First-principles data

r²SCAN+rVV10 predicts that monoclinic C₂H₄N₈O₂Zn in C2/c, No. 15 has a hole mass (at 17° from c) of 11 m_e and a hole mass (at 17° from the normal to the bc plane) of 17 m_e.
r²SCAN+rVV10 predicts that amorphous Zn₁₈.₁Ge₁₁.₄Sn₉.₈O₆₀.₆ (remark: a learned potential made the glass) has a Cahill-Pohl minimum thermal conductivity at 300 K of 0.96 W/(m K), a Cahill-Pohl minimum thermal conductivity at high temperature of 1.1 W/(m K), a longitudinal speed of sound of 5.02 km/s and a transverse speed of sound of 2.63 km/s.
r²SCAN predicts that orthorhombic YCoGe in Pnma, No. 62 (remark: without LO-TO splitting) has a top optical phonon of 242 cm⁻¹.
r²SCAN+rVV10 gives monoclinic C₁₂H₆N₂O₂S₂ in P2₁/c, No. 14 an electron density of states mass of 9.3 m_e, an effective density of conduction states at 300 K of 7.1e+20 per cm³, a distance to the next conduction band of 0.00 eV, a hole mass of 8.4 m_e, a hole density of states mass of 13 m_e and an effective density of valence states at 300 K of 1.2e+21 per cm³.
r²SCAN gives monoclinic Sr₂P₂O₇ in C2/m, No. 12 (remark: has imaginary modes) a most imaginary phonon frequency of -75 cm-1, a highest phonon frequency of 1201 cm-1 and a highest longitudinal phonon frequency at gamma of 1200 cm-1.
r²SCAN+rVV10 predicts that W3S7 in Pmmn has a calculated band gap of 0.00 eV.
r²SCAN predicts that the (11-20) surface of NaSr3SbO6 in R-3c (ending in 2 Sr over 2 O, from the bulk band edges) has a surface ionization energy of 4.11 eV.
BEEF-vdW gives tetragonal UNiSb₂ in P4/nmm, No. 129 (remark: not the ground state) a volume of 22.3 Å³ per atom.
r²SCAN gives tetragonal Li₆Si₂O₇ in P-42₁m, No. 113 an electron Frohlich coupling of 2.78, an electron polaron binding of 233 meV, an electron polaron mass of 1.2 m_e and a mean longitudinal polar phonon of 81 meV.
r²SCAN+rVV10 gives RaGa2Se4 in Cccm a mean Bader basin volume (Ra) of 31.9 Å³, a mean Bader basin volume (Ga) of 14.1 Å³ and a mean Bader basin volume (Se) of 36.3 Å³.
r²SCAN gives orthorhombic Pd₃Pt₃B₂ in Cmcm, No. 63 an interband ε2 (0.5 eV) of 73, an interband ε2 (0.75 eV) of 44, an interband ε2 (1 eV) of 34, an interband ε2 (1.25 eV) of 28, an interband ε2 (1.5 eV) of 23 and an interband ε2 (2 eV) of 16.
r²SCAN + SOC predicts that trigonal SmH₃ (remark: The undoped crystal's own electrons and holes change the coefficient by 10 μV/K or more up to 10¹⁸ per cm³ at 300 K, up to 10¹⁹ at 600 K and up to 10¹⁹ at 900 K, and the second set's often at heavier doping and lower temperature too. Those values hang on the gap, and on giving electrons and holes the same relaxation time. r2SCAN usually makes a gap too narrow. In the DFT code and without spin-orbit coupling, HSE06 gives these bands a gap of 0.43 eV) has a undoped Seebeck coefficient with scattering by density of states (300 K) of 118 μV/K, a undoped Seebeck coefficient with scattering by density of states (600 K) of 80 μV/K and a undoped Seebeck coefficient with scattering by density of states (900 K) of 64 μV/K.
r²SCAN predicts that orthorhombic TiMoB₃ in Cmcm, No. 63 has a unscreened plasma energy of free electrons of 4.71 eV, a least unscreened plasma energy over polarisations of 4.41 eV, a lowest plasmon of 23.90 eV, a plasmonic quality −ε1/ε2 at 633 nm of 0.07, a sunlight absorbed by an opaque piece of 40 % and a daylight through a 10 nm film of 22 %.
r²SCAN + SOC predicts that monoclinic C₁₈H₈F₆N₂ in P2₁/c, No. 14 has a valence spin splitting of 0.00 meV, a valence spin splitting coefficient α of 0.00 eV Å, a conduction spin splitting of 0.00 meV and a conduction spin splitting coefficient α of 0.00 eV Å.
r²SCAN0 gives tetragonal Zn₂SSe in P-4m2, No. 115 (at 3 gigapascals) a calculated band gap of 3.85 eV.
PBEsol gives orthorhombic WMo₃VC₅ in Amm2, No. 38 a volume of 10.0 Å³ per atom.